Computed values

monoclinic ScZrC (C2/m) by r2SCAN -> distance to the convex hull 50 meV per atom, cohesive energy E_c 6.42 eV per atom, DOS at the Fermi level 0.64 per eV per atom, γ_band 4.53 mJ/(mol K²), crystal density 4.71 g/cc
rhombohedral La4Mg3Sn (R-3m) by r2SCAN -> distance to the convex hull 43 meV per atom, cohesive energy E_c 3.34 eV per atom, DOS at the Fermi level 1.01 per eV per atom, γ_band 19.12 mJ/(mol K²), crystal density 4.96 g/cc, formation energy with SOC -0.326 eV per atom
CaYAg2 (P4/mmm) by r2SCAN -> distance to the convex hull 13 meV per atom, cohesive energy E_c 3.29 eV per atom, DOS at the Fermi level 0.68 per eV per atom, γ_band 6.40 mJ/(mol K²), crystal density 5.83 g/cc
tetragonal NiIr3Ga4 (I4/mmm) by r2SCAN -> distance to the convex hull 35 meV per atom, cohesive energy E_c 5.08 eV per atom, DOS at the Fermi level 0.28 per eV per atom, γ_band 5.20 mJ/(mol K²), crystal density 13.98 g/cc, formation energy with SOC -0.383 eV per atom
orthorhombic Ra2Au (Pnnm) by r2SCAN -> distance to the convex hull 0.0 meV per atom, cohesive energy E_c 2.64 eV per atom, DOS at the Fermi level 0.77 per eV per atom, γ_band 5.46 mJ/(mol K²), crystal density 6.73 g/cc, formation energy with SOC -0.519 eV per atom
triclinic CaAu6Sn (P-1) by r2SCAN -> distance to the convex hull 59 meV per atom, cohesive energy E_c 3.54 eV per atom, DOS at the Fermi level 0.33 per eV per atom, γ_band 6.16 mJ/(mol K²), crystal density 13.63 g/cc, formation energy with SOC -0.299 eV per atom
CaPdAuSn (F-43m) by r2SCAN -> distance to the convex hull 119 meV per atom, cohesive energy E_c 3.84 eV per atom, DOS at the Fermi level 0.38 per eV per atom, γ_band 3.60 mJ/(mol K²), crystal density 9.51 g/cc, formation energy with SOC -0.618 eV per atom
monoclinic VFe2Pt2 (C2/m) by r2SCAN -> distance to the convex hull 71 meV per atom, cohesive energy E_c 5.45 eV per atom, DOS at the Fermi level 0.63 per eV per atom, γ_band 7.35 mJ/(mol K²), crystal density 13.23 g/cc, formation energy with SOC -0.368 eV per atom
tetragonal Ru5Al4Si (P4/mmm) by r2SCAN -> distance to the convex hull 13 meV per atom, cohesive energy E_c 5.78 eV per atom, DOS at the Fermi level 0.66 per eV per atom, γ_band 15.5 mJ/(mol K²), crystal density 8.17 g/cc
rhombohedral Pb2BiI (R-3m) by r²SCAN+rVV10 -> distance to the convex hull 15 meV per atom, cohesive energy E_c 2.81 eV per atom, DOS at the Fermi level 0.019 per eV per atom, γ_band 0.20 mJ/(mol K²), crystal density 8.49 g/cc, formation energy with SOC -0.214 eV per atom
quaternary Heusler CrFeCoGa (F-43m) by r2SCAN -> distance to the convex hull 182 meV per atom, cohesive energy E_c 3.92 eV per atom, DOS at the Fermi level 0.33 per eV per atom, γ_band 3.12 mJ/(mol K²), crystal density 8.16 g/cc
trigonal BiFeIrO6 (P-31c) by r²SCAN+U -> distance to the convex hull 122 meV per atom, DOS at the Fermi level 0.25 per eV per atom, γ_band 5.40 mJ/(mol K²), crystal density 8.78 g/cc, formation energy with SOC -1.068 eV per atom